DFT results

| crystal | symmetry | method | volume of the unit cell (hexagonal axes, Z = 3) [Å³] | volume per atom [Å³] |
|---|---|---|---|---|
| Rh$_5$AuC$_4$ | R$\bar{3}$m | DFT-r2SCAN | 362.7 | 12.09 |